DFT results

r²SCAN+rVV10 predicts that Se2S in P21, monoclinic (at 300 K) has a 50% quantile of the κ_L-weighted phonon frequency distribution of 44 cm^-1 and a 90% quantile of the κ_L-weighted phonon frequency distribution of 99 cm^-1.
r2SCAN predicts that BaZrF6 in Cmme has a V_zz(Ba) of 9.39 ×10²¹ V/m², an electric field gradient asymmetry η at the barium nucleus of 0.83, an unsigned quadrupole coupling constant (QCC) of Ba of 53.6 MHz, a highest-frequency Ba NQR line of 29.7 MHz, a V_zz(Zr) of 8.29 ×10²¹ V/m² and an electric field gradient asymmetry η at the zirconium nucleus of 0.55.
r2SCAN gives Li2TlIO6 in R3, rhombohedral a V/N of 11 Å^3/atom.
r2SCAN predicts that SnTe (tin telluride) in Pnma, orthorhombic has a crystal density of 6.07 g/cm^3, a decomposition energy ΔE_d (compound minus competing phases) of 10 meV/atom and an E_coh per atom of 3.02 eV per atom. Measurements on SnTe (Fm-3m) find a density of 6.445 g/cm³ (single crystal, 300 K) and a cohesive energy of 568 kJ/mol (heats of formation).
r2SCAN gives CdAsP in I212121, orthorhombic (at 300 K) a lattice thermal conductivity κ_L in the a direction of 5.6 W/(m·K), a κ_lat (b axis) of 3.3 W/(m·K) and a phonon thermal conductivity parallel to c of 3.8 W/(m·K).
HSE06 gives a vanadium monovacancy (v_V) in tetragonal zircon BiVO4 in I41/amd, tetragonal a charge-state transition level (3+/2+) referenced to the VBM of 0.41 eV and a charge-state transition level (3+/2+) under the CBM of 3.33 eV.
HSE06 + SOC predicts that Cd3ZnO4 in Pmn21 has a S (undoped, 900 K) of -579 μV/K.
r²SCAN+rVV10 predicts that realgar (As4S4) in P21/c, monoclinic has a modulus of rigidity of 7 GPa and a Young's modulus E of 18 GPa.
sX-LDA gives the (10-11) surface of CsSrBr3 (cesium strontium bromide) in R-3, rhombohedral (13.4 Å film) a calculated smallest valence-to-conduction band gap at the same k-point of 4.657 eV.
r2SCAN predicts that Sc2Ag3In3 in Pmmm has a real part of the dielectric constant at a wavelength of 633 nm of -3.3 and an Im(ε) at 633 nm of 11.
r²SCAN+rVV10 predicts that C17H13NO in P-1, triclinic has an energy above the convex hull of 162 meV/atom, an E_coh per atom of 5.35 eV per atom and a crystal density of 1.39 g/cm^3.
r²SCAN+U predicts that NiInGaF6 (nickel indium gallium fluoride) in P312, trigonal has a dE_g/dP of -201 meV/GPa, a calculated V(dE_g/dV) of 8.15 eV, a calculated slope of the minimum direct gap vs. ln(V/V_0) of 8.06 eV, a volume dependence of the magnetic moment, ∂ln m/∂ln V of -0.01 and a B of 40.5 GPa.